DFT results

Compound & Space group & Functional & Result \\
\hline
Sb2SeBr & R-3m & G0W0 from HSE06 with spin-orbit coupling & inversion energy by G0W0 (negative if inverted) 0.13 eV; margin of the class by G0W0 0.13 eV; lasting inversion energy by G0W0 0.13 eV \\
B1 YAs & - & G0W0 from HSE06 with spin-orbit coupling & inversion energy by G0W0 (negative if inverted) 0.89 eV; margin of the class by G0W0 0.89 eV \\